Simulation summary

| Formula | Functional | Remark | Result |
|---|---|---|---|
| Si (111) covered by Ba2ZnSb2 (110) | r2SCAN+rVV10 with HSE06 band edges | - | VBO (Ba2ZnSb2 − Si) 0.349 eV; CBO (Ba2ZnSb2 − Si) -0.152 eV |
| RuSb2 (010) covered by BeO (10-10) | r2SCAN+rVV10 with HSE06 band edges | - | VBO (BeO − RuSb2) -3.13 eV; CBO (BeO − RuSb2) 5.94 eV |
| Fm-3m PbSe(110) on F-43m InAs(110) | r2SCAN+rVV10 with HSE06 band edges | - | VBO (PbSe − InAs) 0.101 eV |
| R-3m RbNdS2(10-14) on P-4m2 HgCdTe2(112) [zincblende (110)] | r2SCAN+rVV10 with HSE06 band edges | 4f levels left out | VBO (RbNdS2 − HgCdTe2) -1.19 eV; CBO (RbNdS2 − HgCdTe2) 1.45 eV |
| GeSe (100) covered by La2SiO5 (100) | r2SCAN+rVV10 with HSE06 band edges | - | VBO (La2SiO5 − GeSe) -2.74 eV; CBO (La2SiO5 − GeSe) 2.17 eV |
| hexagonal GaN (11-20) covered by ZnAl2Se4 (100) | r2SCAN+rVV10 with HSE06 band edges | - | VBO (ZnAl2Se4 − GaN) -1.61 eV; CBO (ZnAl2Se4 − GaN) -1.58 eV |
| Ge (100) covered by NdSe2 (100) | r2SCAN+rVV10 with HSE06 band edges | 4f levels left out | VBO (NdSe2 − Ge) -0.697 eV; CBO (NdSe2 − Ge) -0.924 eV |
| MoO3 (100) covered by InGaSb2 (100) [zincblende (110)] | r2SCAN+rVV10 with HSE06 band edges | - | VBO (InGaSb2 − MoO3) 2.53 eV; CBO (InGaSb2 − MoO3) -0.56 eV |
| YVO4 (100) covered by AgGaTe2 (101) | r2SCAN+rVV10 with HSE06 band edges | - | VBO (AgGaTe2 − YVO4) 3.85 eV; CBO (AgGaTe2 − YVO4) 0.45 eV |
| Fd-3m C(110) on P3221 SiO2(10-10), fit 3 | r2SCAN+rVV10 with HSE06 band edges | - | VBO (C − SiO2) 2.65 eV; CBO (C − SiO2) 0.0949 eV |
| CuInSe2 (110) covered by Sr2NBr (10-14), fit 2 | r2SCAN+rVV10 with HSE06 band edges | - | VBO (Sr2NBr − CuInSe2) -0.728 eV; CBO (Sr2NBr − CuInSe2) 1.41 eV |
| Ga2AsP (100) [zincblende (110)] covered by AlGaAs2 (112) [zincblende (110)], fit 2 | DFT-HSE06 | not checked against measurements | VBO (AlGaAs2 − Ga2AsP) -0.01 eV; CBO (AlGaAs2 − Ga2AsP) -0.01 eV |